First-principles data

1. cubic AlPtSi [F-43m, No. 216]: GGA-PBEsol unit-cell volume 194.3 Å³, number of formula units Z 4
2. rhombohedral HfGa2MgO6 [R3, No. 146]: HSE conventional cell volume (hexagonal axes) 314.0 Å³, number of formula units Z 3